According to r2SCAN meta-GGA, orthorhombic Ti6Nb5Pd (space group Immm) has a density of 6.97 g/cm³.

At the r2SCAN+U level, orthorhombic CeAl2CmO6 (space group Imm2) shows an energy above hull of 2 meV/atom, a density of 8.36 g/cm³ and a net moment of 6 μB per formula unit.

According to r2SCAN+rVV10, SnIrTe4 (space group C2/m) has a band centre from the Fermi level (filled shells, Te 5s) of -11.39 eV, an electrons per atom (filled shells, Te 5p) of 4.1 and a band centre from the Fermi level (filled shells, Te 5p) of -3.10 eV.

According to r2SCAN+U, Zn2NiF6 (space group C2/m) has an electrons per atom (filled shells, Zn 3d) of 9.9, a band centre from the valence band top (filled shells, Zn 3d) of -2.98 eV, an electrons per atom (filled shells, Ni 3d) of 8.1, a band centre from the valence band top (filled shells, Ni 3d) of -2.11 eV, an electrons per atom (filled shells, F 2p) of 5.8 and a band centre from the valence band top (filled shells, F 2p) of -2.87 eV.

At the r2SCAN meta-GGA level, tetragonal CrAlP (space group I4mm) shows a nearest neighbours (Cr–P) of 2.38 Å and a nearest neighbours (Al–P) of 2.50 Å.

At the r2SCAN meta-GGA level, hexagonal YRh2 (space group P63/mmc) shows a mean Bader basin volume (Y) of 14.6 Å³ and a mean Bader basin volume (Rh) of 19.1 Å³.

At the HSE06 hybrid DFT level, orthorhombic GaSeCl (space group Pnnm) shows a calculated least direct gap of 3.72 eV and a calculated band gap with spin-orbit coupling of 3.63 eV.

According to r2SCAN meta-GGA, the (10-1) face of monoclinic Fe3Al8 (space group C2/c) (outermost layer 2 Al, subsurface Al) has a surface energy of 1.6 J/m2.

According to r2SCAN+rVV10, amorphous germanium-antimony-tellurium (25 at.% Ge, 20 at.% Sb and 55 at.% Te) (remark: a learned potential made the glass; its conductivities tend to be high) has a Cahill-Pohl minimum thermal conductivity at 300 K of 0.26 W/(m K), a Cahill-Pohl minimum thermal conductivity at high temperature of 0.26 W/(m K), a longitudinal speed of sound of 2.35 km/s and a transverse speed of sound of 1.26 km/s.

At the r2SCAN+rVV10 level, a neutral Ba vacancy defect in cubic antiperovskite Ba3SnO (at the Ba-rich extreme) shows a unrelaxed formation energy of 3.21 eV.

At the r2SCAN with HSE06 band edges level, a substitutional Al impurity at the Zn site in triclinic ZnGa3ON3 (space group P1) (position 1a, x/a = 0.49, y/b = 0.5, z/c = 0.5) (remark: further charges may be stable) shows a transition level below conduction band (+1/0) of 0.03 eV.

According to PBE0, monoclinic GaBiS3 (space group P21/m) has an elastic Debye temperature of 220.5 K.